First-principles data

[r²SCAN] Ti2Ru3Ga [P-3m1]: incompressibility = 231 GPa
[r²SCAN] Nb3CrMn8 [Cm]: d(log moment)/d(log volume) = 1.62, bulk modulus under hydrostatic loading = 90.2 GPa
[r2SCAN+rVV10] U3Sb4 [I-43d]: distance between the nearest uranium and antimony atoms = 3.14 Å
[HSE] RbKBaSrI6 [R3] (remark: doubtful: it includes the strain energy of another functional's geometry): energy of mixing ΔE_mix (reference states: K2BaSrI6 and Rb2BaSrI6, both in space group R3) = 1.224 meV atom⁻¹